At the DFT-r2SCAN level, MgZnSeS in P3m1 (remark: signs depend on the cell's orientation) shows a r22 Pockels coefficient of 1.53 pm/V, a r13 Pockels coefficient of 0.61 pm/V, a r51 Pockels coefficient of 0.43 pm/V and a r33 Pockels coefficient of -0.06 pm/V.

At the r2SCAN and r2SCAN+rVV10 level, HgAsP in R3m (remark: signs depend on the cell's orientation) shows a r33 Pockels coefficient of 2.53 pm/V, a r22 Pockels coefficient of 1.73 pm/V, a r51 Pockels coefficient of -1.16 pm/V and a r13 Pockels coefficient of -1.07 pm/V.

At the DFT-r2SCAN level, CsTi3O(PO4)(P2O7)2 in Cm (remark: signs depend on the cell's orientation) shows a r31 Pockels coefficient of -0.67 pm/V, a r33 Pockels coefficient of 0.59 pm/V, a r13 Pockels coefficient of -0.51 pm/V and a r53 Pockels coefficient of 0.00 pm/V.

According to DFT-r2SCAN, cristobalite-type boron arsenate (remark: signs depend on the cell's orientation) has a r13 Pockels coefficient of -1.60 pm/V, a r63 Pockels coefficient of -1.48 pm/V, a r51 Pockels coefficient of -1.32 pm/V and a r41 Pockels coefficient of -1.32 pm/V.

At the DFT-r2SCAN level, SrMg2Al2N4 in Cm (remark: signs depend on the cell's orientation) shows a r62 Pockels coefficient of 2.00 pm/V, a r21 Pockels coefficient of 1.27 pm/V, a r11 Pockels coefficient of -1.16 pm/V, a r31 Pockels coefficient of -0.98 pm/V, a r53 Pockels coefficient of -0.75 pm/V and a r51 Pockels coefficient of 0.71 pm/V.